DFT results

Calculations on tetragonal As$_{2}$Cu$_{2}$Mg (I4/mmm) with r²SCAN yield a Mg-site V$_{zz}$ of 0.59 ×10²¹ V/m², a Mg-site field-gradient asymmetry parameter of 0.00, a magnitude of e²qQ/h at the Mg site of 2.86 MHz, a highest ν$_{NQR}$(Mg) of 0.858 MHz, a Cu-site V$_{zz}$ of 0.98 ×10²¹ V/m² and a Cu-site field-gradient asymmetry parameter of 0.00.

Calculations on tetragonal PPaSe (I4/mmm) with r²SCAN yield a P-site V$_{zz}$ of 9.51 ×10²¹ V/m², a P-site field-gradient asymmetry parameter of 0.94, a Se-site V$_{zz}$ of -3.66 ×10²¹ V/m² and a Se-site field-gradient asymmetry parameter of 0.01.

Calculations on trigonal Au$_{2}$MgZn$_{2}$Zr (P$\bar{3}$m1) with r²SCAN yield a Mg-site V$_{zz}$ of -1.81 ×10²¹ V/m², a Mg-site field-gradient asymmetry parameter of 0.00, a magnitude of e²qQ/h at the Mg site of 8.72 MHz, a highest ν$_{NQR}$(Mg) of 2.62 MHz, a Zr-site V$_{zz}$ of -4.72 ×10²¹ V/m² and a Zr-site field-gradient asymmetry parameter of 0.00.

With r²SCAN, we obtain for orthorhombic Ag$_{2}$MgS$_{4}$Te (Imma) a Mg-site V$_{zz}$ of 0.30 ×10²¹ V/m², a Mg-site field-gradient asymmetry parameter of 0.57, a magnitude of e²qQ/h at the Mg site of 1.43 MHz, a highest ν$_{NQR}$(Mg) of 0.407 MHz, a Te-site V$_{zz}$ of -5.67 ×10²¹ V/m² and a Te-site field-gradient asymmetry parameter of 0.76.

With r²SCAN, we obtain for monoclinic Ag$_{2}$In$_{2}$S$_{6}$Si (Cc) a Si-site V$_{zz}$ of 0.49 ×10²¹ V/m² and a Si-site field-gradient asymmetry parameter of 0.84.

With r2SCAN+rVV10, we obtain for trigonal Cl$_{8}$CsGa$_{2}$In (P$\bar{3}$) a Cs-site V$_{zz}$ of 1.13 ×10²¹ V/m², a Cs-site field-gradient asymmetry parameter of 0.00, a magnitude of e²qQ/h at the Cs site of 0.094 MHz, a highest ν$_{NQR}$(Cs) of 0.020 MHz, an In-site V$_{zz}$ of -2.72 ×10²¹ V/m² and an In-site field-gradient asymmetry parameter of 0.00.

With r²SCAN, we obtain for monoclinic AlCrLa$_{2}$S$_{6}$ (P2$_{1}$/c) a La-site V$_{zz}$ of -5.99 ×10²¹ V/m², a La-site field-gradient asymmetry parameter of 0.52, a magnitude of e²qQ/h at the La site of 29.8 MHz, a highest ν$_{NQR}$(La) of 6.22 MHz, an Al-site V$_{zz}$ of 1.00 ×10²¹ V/m² and an Al-site field-gradient asymmetry parameter of 0.57.

With r²SCAN, we obtain for tetragonal Cu$_{5}$MgY$_{4}$ (P4/mmm) a Mg-site V$_{zz}$ of 0.04 ×10²¹ V/m².